Computed values

| crystal | symmetry | functional | result |
|---|---|---|---|
| thallium cadmium tin sulfide (Tl2CdSnS4) | I-42m | r2SCAN+rVV10 | energy above hull (E_hull) 7 meV/atom; cohesive energy of the solid 3.31 eV/atom; crystallographic density Dx 6.29 g/cc; formation enthalpy with spin-orbit coupling -0.538 eV/atom |
| sodium hexafluoroarsenate(V) | Fm-3m | DFT (r2SCAN) | energy above hull (E_hull) 10 meV/atom; cohesive energy of the solid 3.73 eV/atom; crystallographic density Dx 2.74 g/cc |
| CaMnO12Sr3Ti3 | Pma2 | r2SCAN+U | energy above hull (E_hull) 18 meV/atom; crystallographic density Dx 4.99 g/cc |
| C3H8BrNPd | P2_1/c | r2SCAN+rVV10 | energy above hull (E_hull) 161 meV/atom; cohesive energy of the solid 3.94 eV/atom; crystallographic density Dx 2.73 g/cc |
| strontium tin fluoride (SrSn2F6) | C2/c | DFT (r2SCAN) | energy above hull (E_hull) 18 meV/atom; cohesive energy of the solid 4.52 eV/atom; crystallographic density Dx 4.85 g/cc; formation enthalpy with spin-orbit coupling -3.008 eV/atom |
| CuGeInSe4 | I-4 | r2SCAN+rVV10 | energy above hull (E_hull) 0.0 meV/atom; cohesive energy of the solid 3.54 eV/atom; crystallographic density Dx 5.35 g/cc |
| InAsS3 | Cmc21 | r2SCAN+rVV10 | energy above hull (E_hull) 40 meV/atom; cohesive energy of the solid 3.42 eV/atom; crystallographic density Dx 4.36 g/cc |
| rubidium protactinium uranium selenide (Rb3PaU3Se8) | R-3m | r2SCAN+rVV10 | energy above hull (E_hull) 10 meV/atom; cohesive energy of the solid 4.89 eV/atom; crystallographic density Dx 6.02 g/cc |
| strontium titanium molybdenum oxide (Sr2TiMoO6) | P2_1/c | r2SCAN+U | energy above hull (E_hull) 3 meV/atom; crystallographic density Dx 5.56 g/cc |
| rubidium sodium plutonium chloride (RbNaPuCl6) | P-31c | r2SCAN+rVV10 | energy above hull (E_hull) 24 meV/atom; cohesive energy of the solid 3.70 eV/atom; crystallographic density Dx 3.22 g/cc; formation enthalpy with spin-orbit coupling -2.210 eV/atom |
| BaMgMnF7 | P21/c | r2SCAN+U | energy above hull (E_hull) 15 meV/atom; crystallographic density Dx 4.45 g/cc |
| Tl2VBr5 | Cmcm | r2SCAN+U+rVV10 | energy above hull (E_hull) 27 meV/atom; crystallographic density Dx 5.57 g/cc; formation enthalpy with spin-orbit coupling -0.936 eV/atom |
| Fr3MoF6 | Fm-3m | r2SCAN+U | energy above hull (E_hull) 0.0 meV/atom; crystallographic density Dx 6.12 g/cc; formation enthalpy with spin-orbit coupling -2.919 eV/atom |
| Ba3Bi2PuO9 | P-3m1 | DFT (r2SCAN) | energy above hull (E_hull) 56 meV/atom; cohesive energy of the solid 5.05 eV/atom; crystallographic density Dx 7.78 g/cc; formation enthalpy with spin-orbit coupling -2.385 eV/atom |
| C12H22ClNO4 | P2_1 | r2SCAN+rVV10 | energy above hull (E_hull) 135 meV/atom; cohesive energy of the solid 4.41 eV/atom; crystallographic density Dx 1.44 g/cc |
| B12Cu2Na2O21 | C2/c | DFT (r2SCAN) | energy above hull (E_hull) 4 meV/atom; cohesive energy of the solid 6.27 eV/atom; crystallographic density Dx 2.72 g/cc |